TiPtAl2 (P3m1) / PET-MAD-S 1.6 (machine-learned potential) / elastic constant C44 54.93 GPa / Poisson's ratio (Hill average) 0.310 / longitudinal speed of sound in a polycrystal 5.031 km/s / transverse speed of sound in a polycrystal 2.642 km/s / elastic Debye temperature 351.8 K
TaP (tantalum phosphide) (I4_1md) / PBEsol / elastic constant C44 121.4 GPa / Poisson's ratio (Hill average) 0.261 / longitudinal speed of sound in a polycrystal 5.832 km/s / transverse speed of sound in a polycrystal 3.318 km/s / elastic Debye temperature 440.8 K
Zn2STe (P3m1), -2% biaxial strain in the (0001) plane / PBEsol / elastic constant C44 20.58 GPa / energy relative to the unstrained cell 8.372 meV/atom / mean in-plane stress, positive in tension -2.559 GPa / Poisson's ratio (Hill average) 0.324 / longitudinal speed of sound in a polycrystal 4.444 km/s / transverse speed of sound in a polycrystal 2.268 km/s
Ni3SnIn2 (P-6m2) / MACE-MPA-0 (machine-learned potential) / elastic constant C44 44.10 GPa / Poisson's ratio (Hill average) 0.281 / longitudinal speed of sound in a polycrystal 4.392 km/s / transverse speed of sound in a polycrystal 2.425 km/s / elastic Debye temperature 309.7 K
hexagonal delafossite CuYO2 / PET-OMAD-S (machine-learned potential) / elastic constant C44 37.27 GPa / Poisson's ratio (Hill average) 0.307
B2 ScPt (Pm-3m) / PBEsol / elastic constant C44 58.77 GPa / Poisson's ratio (Hill average) 0.365 / longitudinal speed of sound in a polycrystal 4.282 km/s / transverse speed of sound in a polycrystal 1.974 km/s / elastic Debye temperature 255.6 K; vs measured: Debye temperature = 227 K (CsCl type, calorimetric, extrapolated to 0 K)
Li3As (lithium arsenide) (P6_3/mmc) / PET-OMAD-S (machine-learned potential) / elastic constant C44 19.99 GPa / Poisson's ratio (Hill average) 0.163 / longitudinal speed of sound in a polycrystal 5.431 km/s / transverse speed of sound in a polycrystal 3.448 km/s / elastic Debye temperature 450.4 K
CdHgSSe (P3m1) / PBEsol / elastic constant C44 12.74 GPa / Poisson's ratio (Hill average) 0.376 / longitudinal speed of sound in a polycrystal 3.393 km/s / transverse speed of sound in a polycrystal 1.512 km/s / elastic Debye temperature 169.5 K